DFT results

KSnCl₂F in P2₁/m, No. 11 was studied in r2SCAN+rVV10, where its computed minimum direct energy gap equals 3.71 eV and its computed E_g (with SOC) equals 3.40 eV.
CsSb2S4 in P-1 (at 300 K) was studied in r2SCAN+rVV10, where its cubic anharmonic force as a percentage of the harmonic force at classical thermal displacements equals 20, its four-phonon percentage of the total scattering rate of heat-carrying phonons equals 9 and its percentage contribution of tunneling to thermal conductivity equals 18.
Within r2SCAN+rVV10, R-3m PtTe(0001) on Fm-3m SrCl2(110) is found to have a minimum interfacial distance of 3.45 Å and an interface dipole Δ of 0.152 eV.
C₁₂H₁₄N₂O₁₀U in P1̄, No. 2 was studied in r2SCAN+rVV10, where its B/G equals 2.06, its longitudinal wave velocity equals 3.00 km s⁻¹, its transverse sound velocity equals 1.63 km s⁻¹, its mean acoustic wave velocity equals 1.82 km s⁻¹, its θ_D equals 247 K and its minimal lattice thermal conductivity (k_min) equals 0.72 W/m·K.